Calculated properties

Within r²SCAN, Mn2Co3IrGa2 (P-4m2) is found to have a states at Fermi level with spin-orbit coupling of 0.70 per eV per atom.